Computed values

hexagonal ZrP in P63/mmc
functional: MACE-MPA-0 (machine-learned potential)
cell volume V: 149.0 Å³
number of formula units Z: 4
volume per atom: 18.63 Å³

Ca1 Fe4 Mg1 in F-43m, No. 216
functional: r2SCAN
cell volume V: 382.8 Å³
number of atoms in the cell: 24
volume per atom: 15.95 Å³

Ag2 F6 Re1 in P-31m, No. 162
functional: r2SCAN
cell volume V (Z = 1): 136.5 Å³
volume per atom: 15.17 Å³

BiSbSSe2 in P2/m
functional: PET-OMat-S+D3(BJ) (machine-learned potential)
cell volume V: 264.6 Å³
number of atoms in the cell: 10

Al3 Cu1 La1 in I4mm, No. 107
functional: r2SCAN
cell volume V: 196.0 Å³
number of formula units Z: 2
volume per atom: 19.60 Å³

Mg1 P2 Si1 in Pna2$_{1}$, No. 33
functional: r2SCAN
cell volume V (16 atoms): 335.5 Å³

PrRe4B4 in P42/n
functional: r2SCAN
cell volume V (Z = 2): 235.6 Å³

Al1 Mo1 Sb1 in I4mm, No. 107
functional: MACE-MPA-0 (machine-learned potential)
cell volume V: 103.0 Å³
number of atoms in the cell: 6

Ge2 Mn1 Y1 in Cmmm, No. 65
functional: r2SCAN
cell volume V: 914.4 Å³
number of formula units Z: 12

Ge2 Pb1 Si1 in P-4m2, No. 115
functional: PET-OMat-S (machine-learned potential)
cell volume V (Z = 1): 108.6 Å³
volume per atom: 27.15 Å³

HfRh2Cu in P4/mmm
functional: LDA
cell volume V: 55.90 Å³
number of formula units Z: 1

Cd1 Pb1 Sb4 Sn2 in I-4, No. 82
functional: HSE06
cell volume V (Z = 2): 606.4 Å³

Pt1 S4 Sn1 in P-4m2, No. 115
functional: r2SCAN
cell volume V: 529.2 Å³
number of atoms in the cell: 24

Ca3 Lu4 Pt3 in P6$_{3}$mc, No. 186
functional: PBE
cell volume V (20 atoms): 535.8 Å³
volume per atom: 26.79 Å³

Cu1 Hf3 in P4/mmm, No. 123
functional: LDA
cell volume V (Z = 1): 72.83 Å³

rutile HfO$_{2}$
functional: PBE
cell volume V: 75.17 Å³
number of formula units Z: 2
volume per atom: 12.53 Å³

Na1 Nb1 O6 W1 in Imma, No. 74
functional: HSE06
cell volume V (36 atoms): 548.3 Å³

Re1 S3 Se1 W1 in P3m1, No. 156
functional: HSE06+D3(BJ)
cell volume V (Z = 1): 101.8 Å³
volume per atom: 16.97 Å³

Ca3 Cl3 P1 in Cmmm, No. 65
functional: r2SCAN+SOC
cell volume V: 366.7 Å³
number of atoms in the cell: 14
volume per atom: 26.19 Å³

N5 Nb1 Y4 in I4, No. 79
functional: PBEsol
cell volume V (Z = 2): 266.2 Å³

Br1 C1 Gd2 N3 in Cmmm, No. 65
functional: r2SCAN
cell volume V: 464.8 Å³
number of atoms in the cell: 28
volume per atom: 16.60 Å³

Au1 Pt1 Ti1 in I4mm, No. 107
functional: PBEsol
cell volume V (6 atoms): 94.88 Å³
volume per atom: 15.81 Å³

Hf3 O2 Zr1 in C2/m, No. 12
functional: HSE06
cell volume V: 369.9 Å³
number of atoms in the cell: 24

Au1 In4 in I4$_{1}$/a, No. 88
functional: r2SCAN
cell volume V: 493.9 Å³
number of formula units Z: 4

Co1 Fe10 Mg4 O20 in I4$_{1}$/a, No. 88
functional: r2SCAN+U
cell volume V (140 atoms): 1518 Å³
volume per atom: 10.84 Å³

Cu7 Pd1 in Pmm2, No. 25
functional: PBE
cell volume V: 99.38 Å³
number of formula units Z: 1

Pd1 Sb1 Zr1 in Pnma, No. 62
functional: MS-PBEl
cell volume V: 234.1 Å³
number of formula units Z: 4

Ga1 Mg8 Se3 Te6 in P1, No. 1
functional: HSEsol
cell volume V: 1090 Å³
number of atoms in the cell: 36

Au1 Ca1 La1 Zn1 in F-43m, No. 216
functional: r2SCAN
cell volume V (Z = 4): 403.7 Å³

Ba2ZrTiO6 in Fm-3m
functional: PBE
cell volume V (40 atoms): 567.9 Å³

Na3As-type K3As in P63/mmc
functional: HSE06
cell volume V: 301.0 Å³
number of atoms in the cell: 8

Fe2 P4 Pd1 Ru1 in P-1, No. 2
functional: r2SCAN+rVV10
cell volume V: 401.6 Å³
number of formula units Z: 4
volume per atom: 12.55 Å³